First-principles data

## YTiSi (space group P4/nmm, no. 129)
r2SCAN+rVV10 results
cell volume V (6 atoms): 123.2 Å³

## GaAlAs2 (space group P3m1, no. 156)
DFT (PBEsol) results
cell volume V: 91.08 Å³
number of formula units Z: 1

## CaY2Te3 (space group P-3m1, no. 164)
SevenNet-0 (machine-learned potential) results
cell volume V (6 atoms): 184.1 Å³

## ZrTiSi4 (space group C2/m, no. 12)
r2SCAN meta-GGA results
cell volume V: 183.0 Å³
number of formula units Z: 2

## monoclinic Li2ZrO3
PET-OMATPES (a learned potential that was trained on r2SCAN), at its own relaxed structure and not DFT's results
cell volume V (Z = 4): 241.7 Å³

## Bi2Te3 (space group Imm2)
DFT (PBEsol) results
cell volume V: 345.7 Å³
number of formula units Z: 2

## NaLiTe (space group P-62m)
DFT (PBE) results
cell volume V (9 atoms): 223.7 Å³

## Rh4Al13 (space group C2/m)
r2SCAN meta-GGA results
cell volume V: 1575 Å³
number of formula units Z: 6

## Ca2Er3Te6 (space group C2/m, no. 12)
r2SCAN+rVV10 results
cell volume V (Z = 2): 702.5 Å³
volume per atom: 31.93 Å³

## Cd2SSe (space group I-42d, no. 122)
r2SCAN meta-GGA results
cell volume V: 432.8 Å³
number of atoms in the cell: 16
volume per atom: 27.05 Å³

## PdPtSi2 (space group Pmc21, no. 26)
HSE06 hybrid DFT results
cell volume V (Z = 2): 118.2 Å³

## La2TiZnAs2O2 (space group P-4m2, no. 115)
SevenNet-l3i5 (machine-learned potential) results
cell volume V (8 atoms): 155.8 Å³

## YLuCo2C2 (space group Fmmm, no. 69)
MACE-MPA-0 (machine-learned potential) results
cell volume V (48 atoms): 704.6 Å³

## Sr5Mo2N7 (space group P-1, no. 2)
r2SCAN meta-GGA results
cell volume V (28 atoms): 499.8 Å³

## SmAsSe (space group P4/nmm, no. 129)
DFT (PBEsol) results
cell volume V: 134.5 Å³
number of formula units Z: 2

## Na2MoO4 (space group C2/m, no. 12)
DFT (PBEsol) results
cell volume V (Z = 4): 403.5 Å³

## tetragonal TlS (space group I4/mcm, no. 140)
optB86b-vdW results
cell volume V: 415.8 Å³
number of formula units Z: 8

## CdBiI (space group P21/m)
r2SCAN+D3(BJ) results
cell volume V (Z = 2): 216.0 Å³
volume per atom: 35.99 Å³

## Hf3Zr5C2N6 (space group Pm)
PET-OMAD-S (machine-learned potential) results
cell volume V (16 atoms): 189.8 Å³

## WMoC (space group Pca21)
r2SCAN meta-GGA results
cell volume V: 149.6 Å³
number of formula units Z: 4
volume per atom: 12.47 Å³

## SnGeTe2 (space group Cm, no. 8)
PW91 results
cell volume V: 243.6 Å³
number of atoms in the cell: 8

## BaCaTi2O6 (space group Amm2, no. 38)
r2SCAN meta-GGA results
cell volume V: 254.4 Å³
number of formula units Z: 2

## AlN (space group Fm-3m, no. 225)
DFT (PBEsol) results
cell volume V: 66.17 Å³
number of atoms in the cell: 8

## KGaTe2 (space group I4/mcm)
r2SCAN+rVV10 results
cell volume V (Z = 4): 503.8 Å³
volume per atom: 31.49 Å³